Simulation summary

compound  symmetry  system  method  remark  ZPL (h⁺ capture at q = +1) [eV]  relaxation energy for hole capture in charge state +1 [eV]  avg. phonon energy (h⁺ capture at q = +1) [meV]  lower-bound Huang-Rhys factor for capture of a hole by the defect with charge +1  classical barrier for nonradiative hole capture in charge state +1 [eV]  peak photon energy emitted if hole capture by the +1 charge state is radiative [eV]
NaErS2  R-3m, no. 166  vacancy on the sulfur sublattice  r²SCAN with HSE06 band edges  further charges may be stable  1.93  0.83  22  37.4  0.37  1.10